When Zn vacancy in Cd2ZnO3 in Imm2 is calculated with r²SCAN with HSE06 band edges (remark: further charges may be stable), the E(2+/0) - E_VBM is 0.44 eV, the E_CBM - E(2+/0) is 0.82 eV, the E(0/2−) - E_VBM is 1.20 eV and the E_CBM - E(0/2−) is 0.06 eV.
We ran hybrid DFT (HSE06) on a vacant Cu site (Va_Cu) in chalcostibite-type copper antimony diselenide and found that its E(0/−) - E_VBM is 0.02 eV and its E_CBM - E(0/−) is 1.18 eV.
When a Li dopant on a Zn site (Li_Zn) in monoclinic IGZO in #10 (an ordered alloy) is calculated with DFT (r2SCAN), the E(0/−) - E_VBM is 0.10 eV.
When a pair made of a Sr dopant on a Hf site and a Ti dopant on a Hf site (Sr_Hf–Ti_Hf) in polar orthorhombic hafnium oxide in #29 is calculated with hybrid DFT (HSE06), the E(2−/3−) - E_VBM is 4.19 eV, the E_CBM - E(2−/3−) is 1.90 eV, the E(3−/4−) - E_VBM is 5.70 eV and the E_CBM - E(3−/4−) is 0.38 eV.
When Y on Sr's site in Sr2YTaO6 in P21/c is calculated with r²SCAN with HSE06 band edges (remark: further charges may be stable), the E(+/0) - E_VBM is 4.94 eV and the E_CBM - E(+/0) is 0.54 eV.
When Li on Ca's site in CaMgP2O7 in P-1 is calculated with r²SCAN with HSE06 band edges (remark: further charges may be stable), the E(0/−) - E_VBM is 1.83 eV and the E_CBM - E(0/−) is 5.39 eV.
When Cd vacancy in Cu2CdGeSeS3 in Cm is calculated with r²SCAN with HSE06 band edges (remark: further charges may be stable), the E(0/2−) - E_VBM is 0.28 eV and the E_CBM - E(0/2−) is 1.13 eV.
When a Nb dopant on a Zr site (Nb_Zr) in triclinic SrZr(PO4)2 in #2 is calculated with r²SCAN with HSE06 band edges, the E(+/0) - E_VBM is 3.40 eV, the E_CBM - E(+/0) is 2.70 eV, the E(0/−) - E_VBM is 4.69 eV and the E_CBM - E(0/−) is 1.41 eV.
When a vacant Zn site (Va_Zn) in orthorhombic magnesium zinc oxide Mg3ZnO4 in #47 is calculated with r²SCAN with HSE06 band edges (remark: further charges may be stable), the E(−/2−) - E_VBM is 1.27 eV and the E_CBM - E(−/2−) is 3.60 eV.
When a native Ge interstitial (Ge_i) in orthorhombic K2GeAs2 in #72 is calculated with hybrid DFT (HSE06), the E(2+/+) - E_VBM is 0.43 eV, the E_CBM - E(2+/+) is 1.15 eV, the E(+/0) - E_VBM is 0.70 eV, the E_CBM - E(+/0) is 0.87 eV, the E(0/−) - E_VBM is 1.20 eV and the E_CBM - E(0/−) is 0.38 eV.
We ran hybrid DFT (HSE06) on a vacant Se site (Va_Se) in orthorhombic TlLaGeSe4 in #61 (site 8c at 0.09 0.66 0.7) (remark: further charges may be stable) and found that its E(2+/0) - E_VBM is 0.57 eV and its E_CBM - E(2+/0) is 1.42 eV.
We ran PBE0 on a pair made of a vacant N site and a H interstitial defect (Va_N–H_i) in β-silicon nitride (remark: v_N–H_i(-4) may not be converged; at or just beyond a band edge in HSE06) and found that its E(3−/4−) - E_VBM is 6.29 eV and its E_CBM - E(3−/4−) is 0.24 eV.
We ran r²SCAN with HSE06 band edges on Zn on the As site (Zn_As) in trigonal calcium zinc arsenide CaZn2As2 in #164 and found that its E(2−/3−) - E_VBM is 1.22 eV and its E_CBM - E(2−/3−) is 0.07 eV.
We ran r²SCAN with HSE06 band edges on a F dopant on an O site (F_O) in rhombohedral lithium tantalum oxide Li7TaO6 in #146 (site 9b at 0.05 0.68 0.09) and found that its E(+/0) - E_VBM is 5.22 eV and its E_CBM - E(+/0) is 0.88 eV.
When O on the Te site (O_Te) in tetragonal LaAgOTe in #129 is calculated with hybrid DFT (HSE06), the E(0/2−) - E_VBM is 0.91 eV, the E_CBM - E(0/2−) is 1.48 eV, the E(2−/3−) - E_VBM is 2.27 eV, the E_CBM - E(2−/3−) is 0.13 eV, the E(3−/4−) - E_VBM is 2.33 eV and the E_CBM - E(3−/4−) is 0.07 eV.
When a vacant Se site (Va_Se) in tetragonal Ga4SnSb2Se in #121 is calculated with r²SCAN+rVV10 with HSE06 band edges, the E(0/2−) - E_VBM is 0.40 eV and the E_CBM - E(0/2−) is 0.27 eV.
We ran r²SCAN with HSE06 band edges on a native F interstitial (F_i) in matlockite-type strontium fluorochloride (remark: further charges may be stable) and found that its E(+/0) - E_VBM is 1.83 eV, its E_CBM - E(+/0) is 5.54 eV, its E(0/−) - E_VBM is 1.99 eV and its E_CBM - E(0/−) is 5.38 eV.
When a vacant Al site (Va_Al) in orthorhombic gallium aluminum phosphide GaAl4P5 in #44 (site 4d at 0 0.4 0) is calculated with r²SCAN with HSE06 band edges (remark: further charges may be stable), the E(2−/3−) - E_VBM is 1.75 eV.
We ran r²SCAN with HSE06 band edges on a native Sb interstitial (Sb_i) in cubic yttrium copper antimonide Y3Cu3Sb4 in #220 and found that its E(+/0) - E_VBM is 0.62 eV and its E_CBM - E(+/0) is 0.01 eV.
We ran r²SCAN+rVV10 with HSE06 band edges on a Sr dopant on an Ag site (Sr_Ag) in tetragonal Ag2CdSiTe4 in #121 and found that its E(+/0) - E_VBM is 1.10 eV and its E_CBM - E(+/0) is 0.01 eV.
We ran hybrid DFT (HSE06) on a N dopant on an O site (N_O) in orthorhombic yttrium scandium oxide Y3ScO6 in #36 (site 4a at 0 0.48 0.83) and found that its E(3+/2+) - E_VBM is 0.47 eV, its E_CBM - E(3+/2+) is 4.92 eV, its E(2+/+) - E_VBM is 1.12 eV, its E_CBM - E(2+/+) is 4.27 eV, its E(+/0) - E_VBM is 1.59 eV and its E_CBM - E(+/0) is 3.80 eV.
We ran hybrid DFT (HSE06) on a Br dopant on a S site (Br_S) in orthorhombic silver thiophosphate in #31 (site 4b at 0.22 0.66 0.57) and found that its E(+/−) - E_VBM is 1.17 eV and its E_CBM - E(+/−) is 1.07 eV.
When In on Zn's site in ZnAlON in Pmc21 is calculated with r²SCAN with HSE06 band edges, the E(+/0) - E_VBM is 3.40 eV and the E_CBM - E(+/0) is 0.05 eV.
We ran r²SCAN with HSE06 band edges on a N dopant on an O site (N_O) in trigonal BaHf(PO4)2 in #164 (site 6i at 0.18 0.82 0.33) (remark: The perfect crystal gains by a distortion that a defect or a carrier set off in another calculation, so it is probably unstable at 0 K, and these numbers are for the undistorted form) and found that its E(+/0) - E_VBM is 1.45 eV, its E_CBM - E(+/0) is 4.81 eV, its E(0/−) - E_VBM is 2.49 eV and its E_CBM - E(0/−) is 3.77 eV.